Simulation summary

Calculations on the point defect V_Ge in β-GeS2 (P21/c) (4e site, x = 0.34, y = 0.5, z = 0.7, in the growth limit that most favours the defect) with r2SCAN+rVV10 with HSE06 band edges (remark: further charges may be stable) yield a formation energy with Fermi level at valence band top (charge +2) of 0.18 eV, a formation energy with Fermi level at valence band top (charge +1) of 1.02 eV, a formation energy with Fermi level at valence band top (charge 0) of 2.07 eV, a formation energy with Fermi level at valence band top (charge -1) of 4.46 eV, a formation energy with Fermi level at valence band top (charge -2) of 6.69 eV and a formation energy with Fermi level at valence band top (charge -3) of 10.33 eV. Calculations on BaCa2Al9 (R-3m) with r2SCAN meta-GGA yield a computed band gap of 0.00 eV. Calculations on MnGe2O6 (P42/mnm) with r2SCAN+U yield a bulk modulus of 251 GPa. Calculations on KTbCu2F8 (I422) with r2SCAN meta-GGA (remark: 4f levels left out) yield an energy above hull of 20 meV/atom, a density of 4.84 g/cm³ and a net moment without 4f moments of 0.00 μB per formula unit. Calculations on the Ca_Ga-Be_i associate in wurtzite GaN (P63mc) with HSE06 hybrid DFT yield a net spin moment (charge +1) of 0 μB. Calculations on Fe5Pd (Cmmm) with r2SCAN meta-GGA yield a field gradient Vzz (Pd) of 3.47 ×10²¹ V/m², a field gradient's asymmetry (Pd) of 0.05, a quadrupole coupling size (Pd) of 55.4 MHz and a highest NQR line (Pd) of 16.6 MHz. With r2SCAN+U+rVV10, we obtain for K2TlMnBr6 (P-1) an energy above hull of 38 meV/atom, a density of 4.31 g/cm³ and a formation energy with spin-orbit coupling of -1.350 eV/atom. Calculations on La3Cu2Au3 (Cmcm) with r2SCAN meta-GGA yield a formation energy of -0.65 eV per atom. With r2SCAN meta-GGA, we obtain for BaPdPt2Si2 (P-3m1) a nearest neighbours (Pt–Si) of 2.43 Å, a nearest neighbours (Pd–Si) of 2.73 Å and a nearest neighbours (Ba–Pt) of 3.48 Å. Calculations on YTi3Bi4 (Fmmm) with r2SCAN meta-GGA yield a field gradient Vzz (Y) of 3.29 ×10²¹ V/m² and a field gradient's asymmetry (Y) of 0.35. With HSE06 hybrid DFT, we obtain for Sr3NiFe2O9 (P-3m1) a computed gap of one spin of 2.41 eV. Calculations on Ba2Zn3Al (Cm) with r2SCAN meta-GGA yield a colour CIELAB (L*) of 76, a colour CIELAB (a*) of 2, a colour CIELAB (b*) of 2 and a colour CIELAB (C*) of 3. Calculations on Zn4MnS5 (P3m1) with r2SCAN meta-GGA yield an elastic constant (C11) of 116 GPa, an elastic constant (C12) of 54.9 GPa, an elastic constant (C13) of 46.2 GPa, an elastic constant (C33) of 142 GPa, an elastic constant (C44) of 25.0 GPa and an elastic constant (C14) of 0.2 GPa. With r2SCAN+U, we obtain for CoTaNbO6 (P42nm) a formation energy of -2.73 eV per atom. Calculations on a chemically disordered alloy of Te0.074Zr0.926Se2 (P-3m1) with r2SCAN+rVV10 yield a mixing energy of 4.1 meV/atom, an interaction parameter of 0.181 eV per shared site, a density of 5.40 g/cm³ and a volume above Vegard's law of 0.3 %. With HSE06 + SOC, we obtain for In0.625Ga0.375As/AlAs0.125Sb0.875 on GaSb(110) an electron barrier from the first layer into the second of 1.49 eV, a hole barrier from the first layer into the second of -0.0333 eV, a computed first layer's gap of 0.0594 eV and a computed second layer's gap of 1.52 eV. Calculations on Cs2TeBr4I2 (I4/mmm) with optPBE-vdW yield a formation energy of -1.33 eV per atom. With r2SCAN meta-GGA, we obtain for SrAu2 (Imma) a resistivity at 300 K of 16.0 μΩ cm. Calculations on MnZnGa2 (P4/mmm) with r2SCAN meta-GGA yield a quadrupole coupling size (Zn) of 6.29 MHz, a highest NQR line (Zn) of 1.89 MHz, a field gradient Vzz (Ga) of 4.26 ×10²¹ V/m², a field gradient's asymmetry (Ga) of 0.36, a quadrupole coupling size (Ga) of 17.6 MHz and a highest NQR line (Ga) of 9.01 MHz. With r2SCAN meta-GGA, we obtain for VRh2Zn (P4/mmm) an interband ε2 (3 eV) of 24 and an interband ε2 (5 eV) of 8.8. Calculations on Ba2InSbSe5 (Cmc21) with r2SCANh yield a formation energy of -1.43 eV per atom. With r2SCAN meta-GGA, we obtain for an In contact to H-terminated diamond(111) an interface energy of -0.66 J/m². Calculations on La2Cu3Zn6 (P-62m) with r2SCAN meta-GGA yield a volume of 18.3 Å³ per atom. Calculations on Ni2(O3)(SO4) (Pmn21) with r2SCAN+U yield a field gradient Vzz (Ni) of -4.55 ×10²¹ V/m², a field gradient's asymmetry (Ni) of 0.49, a quadrupole coupling size (Ni) of 17.8 MHz, a highest NQR line (Ni) of 9.27 MHz, a field gradient Vzz (S) of 3.13 ×10²¹ V/m² and a field gradient's asymmetry (S) of 0.56. Calculations on YSc2HfN4 (P2/m) with r2SCAN meta-GGA yield a field gradient Vzz (Y) of -2.03 ×10²¹ V/m², a field gradient's asymmetry (Y) of 0.14, a field gradient Vzz (Hf) of -4.80 ×10²¹ V/m², a field gradient's asymmetry (Hf) of 0.36, a quadrupole coupling size (Hf) of 391 MHz and a highest NQR line (Hf) of 82.7 MHz. With r2SCAN + SOC, we obtain for C11H11F2NO3 (P21) a r2SCAN gap with the coupling of 4.16 eV. Calculations on the FeSe2(010)/K3Sb(10-11) interface with r2SCAN+rVV10 yield a work of separation of 0.872 J/m², a shortest distance across of 2.71 Å and an interface dipole of 3.24 eV. Calculations on BeAl2O4 (Pnma) with RPBE yield an isotropic shear modulus of 139 GPa, an isotropic Young's modulus of 339 GPa, an isotropic Poisson's ratio of 0.220, an elastic constant C11 of 381 GPa, an elastic constant C12 of 110 GPa and an elastic constant C13 of 90.3 GPa. Measurements on BeAl2O4 (Pnma) find a shear modulus of 160 GPa (chrysoberyl, single crystal, 298 K, isotropic average), a Young's modulus of 470 GPa (chrysoberyl, single crystal, approximate value) and a Poisson's ratio of 0.3. With HSE06 + SOC, we obtain for Ag2SnSeS2 (Cmc21) a undoped carriers of each sign (600 K) of 1.3e+15 per cm³ and a undoped carriers of each sign (900 K) of 7.8e+16 per cm³. With r2SCAN with HSE06 band edges, we obtain for N on O's site in bridgmanite (MgSiO3) (Pnma) (site 8d at 0.2 0.55 0.7, in the growth that favours it most) a formation energy with Fermi level in mid gap of 1.49 eV. With r2SCAN shifted to the HSE06 gap, we obtain for Cs2TlLuF6 (Fm-3m) an onset of direct absorption at 10 per μm of 6.33 eV, a direct absorption at 589 nm of 0.00 per μm and an efficiency of an ideal solar cell 0.5 μm thick by direct absorption of 0.0 %. With r2SCAN meta-GGA, we obtain for BaCuO2 (Cmcm) a mean field temperature of 448 K and a Curie Weiss temperature of -352 K.